Computed values

PBEsol run on Al4B4CrMn3 in Cm, No. 8 finished: unit cell volume (Z = 2) = 262.9 Å³, volume per atom = 10.95 Å³
r2SCAN run on CNbTi in Cmmm, No. 65 finished: unit cell volume (12 atoms) = 163.9 Å³
r2SCAN run on cubic Laves phase Cu2Mg finished: unit cell volume (24 atoms) = 337.0 Å³
PET-OMat-S (machine-learned potential) run on Co3NbRu3Ta in P4mm, No. 99 finished: unit cell volume = 108.1 Å³, number of formula units Z = 1
PBEsol run on CdNiSeTe in R3m finished: unit cell volume (hexagonal axes) = 291.6 Å³, number of atoms in the cell = 12
PBEsol run on Al2CTe in R3m, No. 160 finished: unit cell volume (hexagonal axes) = 227.4 Å³, number of atoms in the cell = 12
mBEEF run on zinc blende gallium nitride finished: unit cell volume (8 atoms) = 90.98 Å³
r2SCAN+D3 run on cubic Laves phase Rh2Sm finished: unit cell volume = 424.6 Å³, number of formula units Z = 8, volume per atom = 17.69 Å³